First-principles data

Task: estimate the r²SCAN result for Pb2CuF6 in Cmcm.
Answer: magnetic moment per formula unit 0.00 μB

Task: estimate the r²SCAN result for ScCu4Sn in F-43m.
Answer: magnetic moment per formula unit 0.00 μB

Task: estimate the rMS-RPBEl result for tetragonal Na₂FeH₄ in #139 (remark: doubtful: the cell isn't fully relaxed).
Answer: magnetic moment per formula unit 0.00 μB

Task: estimate the PBE+U result for FeTaF6 in P42/mcm (remark: another spin order may be lower).
Answer: magnetic moment per formula unit 3.00 μB

Task: estimate the r²SCAN result for tetragonal RbCu₄PoS₂ in #123.
Answer: magnetic moment per formula unit 0.00 μB

Task: estimate the r²SCAN result for trigonal NbMoCo in #156 (remark: another spin order may be lower).
Answer: magnetic moment per formula unit 1.46 μB

Q: What does r²SCAN give for tetragonal Sc₅Co₄Sb in #123 (remark: another spin order may be lower)?
A: The magnetic moment per formula unit is 1.52 μB.

Q: What does GGA-PBE give for hexagonal NaW₄P₅ in #194?
A: The magnetic moment per formula unit is 0.00 μB.

Q: What does r²SCAN+U give for trigonal LaMnSbO₆ in #149?
A: The magnetic moment per formula unit is 0.00 μB.

Task: estimate the r²SCAN+rVV10 result for Sb2SiSe5 in P21/c.
Answer: magnetic moment per formula unit 0.00 μB

Q: What does r²SCAN give for cubic Mn₂FeCo in #216 (remark: the magnetic order is undecided)?
A: The magnetic moment per formula unit is 4.31 μB.

Task: estimate the GGA-PBEsol result for KAuI2 in P4/mbm.
Answer: magnetic moment per formula unit 0.00 μB

Q: What does HSE give for orthorhombic Pb₂TiRuO₆ in #25 (remark: another spin order may be lower)?
A: The magnetic moment per formula unit is 2.0 μB.

Q: What does r²SCAN0 give for MgCoMn3O8 in P63mc (remark: not the ground state)?
A: The magnetic moment per formula unit is 12.00 μB.

Q: What does r²SCAN give for monoclinic Li₃OsO₄ in #13?
A: The magnetic moment per formula unit is 0.00 μB.

Q: What does r²SCAN give for trigonal Eu₃Si₆O₉N₄ in #143 (remark: the magnetic order is undecided)?
A: The magnetic moment per formula unit is 21.00 μB.

Task: estimate the HSE03 result for monoclinic Li₄CuCoO₄ in #10 (remark: another spin order may be lower).
Answer: magnetic moment per formula unit 2.0 μB

Q: What does r²SCAN give for triclinic LiBe₃BO₅ in #1?
A: The magnetic moment per formula unit is 0.00 μB.

Task: estimate the GGA-PBEsol result for rhombohedral NiFeOS in #160 (remark: doubtful; another spin order may be lower).
Answer: magnetic moment per formula unit 2.24 μB

Task: estimate the r²SCAN result for orthorhombic Li₂EuIrIn₂ in #63.
Answer: magnetic moment per formula unit 0.00 μB

Task: estimate the r²SCAN result for rhombohedral Ti₄C₃Bi in #166 (remark: the magnetic order is undecided).
Answer: magnetic moment per formula unit 0.00 μB

Task: estimate the r²SCAN result for orthorhombic Eu₃Ag₂In₉ in #71 (remark: the magnetic order is undecided).
Answer: magnetic moment per formula unit 0.00 μB

Task: estimate the r²SCAN result for monoclinic YCd₄O(BO₃)₃ in #8.
Answer: magnetic moment per formula unit 0.00 μB

Q: What does rSCAN give for Mn2CoIn in F-43m (remark: doubtful; another spin order may be lower)?
A: The magnetic moment per formula unit is 1.88 μB.

Task: estimate the r²SCAN result for cubic Ta₂MoFe in #225.
Answer: magnetic moment per formula unit 0.00 μB

Task: estimate the r²SCAN+rVV10 result for monoclinic Tl₂PuSnSe₄ in #10.
Answer: magnetic moment per formula unit 0.00 μB

Q: What does GGA-PBE give for NaCl-type yttrium monophosphide?
A: The magnetic moment per formula unit is 0.00 μB.

Task: estimate the r²SCAN+rVV10 result for monoclinic Ba₂CuZrN₃ in #14.
Answer: magnetic moment per formula unit 0.00 μB

Q: What does r²SCAN give for tetragonal Th₂PaPt₄ in #122?
A: The magnetic moment per formula unit is 0.00 μB.

Q: What does r²SCAN give for BiAuW2O8 in C2/c?
A: The magnetic moment per formula unit is 0.00 μB.

Task: estimate the r²SCAN+rVV10 result for cubic NbIn₇Sb₈ in #216.
Answer: magnetic moment per formula unit 0.00 μB

Q: What does r²SCAN+rVV10 give for monoclinic LaNbSe₄ in #15?
A: The magnetic moment per formula unit is 0.00 μB.